Task: estimate the DFT (r2SCAN) result for TaRu₂Zn (P4/mmm, no. 123).
Answer: magnitude of C_Q(Ru) 73.1 MHz, highest pure quadrupole resonance frequency of ruthenium 21.9 MHz, V_zz(Zn) -0.23 ×10²¹ V/m², EFG asymmetry parameter η at the Zn site 0.00, magnitude of C_Q(Zn) 0.692 MHz and highest pure quadrupole resonance frequency of zinc 0.208 MHz

Q: What does DFT (r2SCAN) give for MoBe (Cmcm)?
A: The rms group velocity of electrons at the Fermi energy is 4.88 10⁵ m/s, the ω_p,a is 2.57 eV, the intraband plasma frequency for b-axis polarisation is 3.51 eV and the c-axis plasma energy ħω_p is 2.98 eV.

Q: What does r2SCAN+rVV10 give for Sr₃Rh₂Sb₄ (C2/m, no. 12)?
A: The V/N is 27 Å3/atom.

Q: What does SevenNet-l3i5 (machine-learned potential) give for the (110) surface of HfZr2Ti2N5 (I4mm) (8.9 Å film)?
A: The surface formation energy is 1.3 J m-2.